Simulation summary

monoclinic Ba3SrN2FBr (space group No. 6) by SevenNet-0+D3(BJ) (machine-learned potential) -> unit cell volume 398.7 Å³, number of atoms in the cell 16